Computed values

| Compound | Space group | Theory | Result |
|---|---|---|---|
| Ta3W3Mo2 | Immm | HSE06 | volume of the conventional unit cell 262.6 Å³; number of atoms in the cell 16 |
| Na2CoCrO4 | C2/c | PBE+U | volume of the conventional unit cell 325.8 Å³; number of formula units Z 4 |
| La4Fe2AlGaC2 | I4/mmm | r²SCAN+rVV10 | volume of the conventional unit cell 433.9 Å³; number of formula units Z 2 |
| Mg3PbS4 | Pm-3m | PET-OMAD-S (machine-learned potential) | volume of the conventional unit cell 159.7 Å³; number of atoms in the cell 8; volume per atom 19.96 Å³ |
| Cd2Hg3Te5 | R3m | r2SCAN | volume of the conventional unit cell (hexagonal axes, 30 atoms) 1064 Å³ |
| Rb2Ti2O5 | C2/m | r²SCAN+rVV10 | volume of the conventional unit cell (36 atoms) 672.1 Å³ |
| Ba2NaIn | Fm-3m | SCAN+rVV10 | volume of the conventional unit cell (16 atoms) 652.7 Å³ |
| Ru6Ge2Si | P-6 | PBE | volume of the conventional unit cell 128.8 Å³; number of formula units Z 1; volume per atom 14.31 Å³ |